Calculated properties

- orthorhombic Zn2VO4 (Imma): harmonic phonons (r2SCAN, with PBEsol+U's Born charges) zero-point vibrational energy (ZPVE) from the r2SCAN meta-GGA 63.5 meV/atom, maximum phonon wavenumber at the r2SCAN level 734 1/cm, lowest cell-doubling phonon frequency (r2SCAN, negative if imaginary) 72 1/cm, ratio of the frequencies just above and just below the lowest phonon gap in r2SCAN (1 for a gapless spectrum) 1.01, CV per unit volume at 298 K (r²SCAN, harmonic) 3.071 MJ/(m³·K)